crystal  space group  theory  remark  result
Cu8In  I4/mmm  HSE06  -  conventional cell volume 234.8 Å³; number of atoms in the cell 18; volume per atom 13.04 Å³
Be4Ni7SiZn2  P4/mmm  r²SCAN  -  conventional cell volume (14 atoms) 137.6 Å³
Ba2O6TaTi  Fm-3m  r²SCAN  -  conventional cell volume (40 atoms) 532.4 Å³
Mo4Ta  I4/mmm  EAM (force field)  -  conventional cell volume 160.1 Å³; number of atoms in the cell 10
As3Ga4In3P4  R3m  PBEsol  -  conventional cell volume (hexagonal axes, Z = 3) 985.7 Å³
Br6PbPd  R-3m  r²SCAN  -  conventional cell volume (hexagonal axes, 24 atoms) 839.0 Å³
FePdS2  P-6m2  BEEF-vdW  doubtful  conventional cell volume 64.72 Å³; number of atoms in the cell 4; volume per atom 16.18 Å³
La2CoGaBi  P4/mmm  r2SCAN+rVV10  -  conventional cell volume 128.5 Å³; number of formula units Z 1